Calculated properties

Y2Mo2O7 (Fd-3m) by r2SCAN meta-GGA → largest atom-resolved magnetic moment 1.14 μ_B, magnetization 0.34 T, absolute spin polarisation at the Fermi level 100 %, ferromagnetic stabilization energy relative to the lowest competing magnetic order 30 meV per magnetic atom